First-principles data

At the r2SCAN meta-GGA level, AgCuAl2O4 (space group P-6m2, #187) shows a shear modulus of 71.6 GPa, an E-modulus of 190 GPa, a lateral contraction ratio ν of 0.33, a mass density of 5.75 g cm⁻³, a bulk modulus under hydrostatic loading of 176 GPa and a universal anisotropic index of 5.1. At the r2SCAN meta-GGA level, Mn3FeTe6 (space group R3, #146) shows a shear modulus of 20.7 GPa, an E-modulus of 54.0 GPa, a lateral contraction ratio ν of 0.31, a mass density of 6.29 g cm⁻³, a bulk modulus under hydrostatic loading of 46.0 GPa and a universal anisotropic index of 0.15. At the r2SCAN meta-GGA level, HfTiAu6 (space group Pmm2, #25) shows a shear modulus of 52.6 GPa, an E-modulus of 143 GPa, a lateral contraction ratio ν of 0.36, a mass density of 16.7 g cm⁻³, a bulk modulus under hydrostatic loading of 164 GPa and a universal anisotropic index of 0.38. At the r2SCAN meta-GGA level, Sc3Pd2 (space group P4/mbm, #127) shows a shear modulus of 16.5 GPa, an E-modulus of 46.9 GPa, a lateral contraction ratio ν of 0.42, a mass density of 5.83 g cm⁻³, a bulk modulus under hydrostatic loading of 99.0 GPa and a universal anisotropic index of 2.4. According to r2SCAN meta-GGA, Cr2Be (space group I4/mcm, #140) has a shear modulus of 95 GPa and an E-modulus of 209 GPa. According to r2SCAN+rVV10, TlPaS3 (space group R-3, #148) has a shear modulus of 9.0 GPa, an E-modulus of 24.6 GPa, a lateral contraction ratio ν of 0.37, a mass density of 5.97 g cm⁻³, a bulk modulus under hydrostatic loading of 23.1 GPa and a universal anisotropic index of 1.6. According to r2SCAN meta-GGA, YTa2O5N (space group P2_1, #4) has a shear modulus of 96 GPa and an E-modulus of 248 GPa. According to r2SCAN+D4, Ge2As2Te5 (space group P-3m1, #164) has a shear modulus of 20 GPa and an E-modulus of 48 GPa.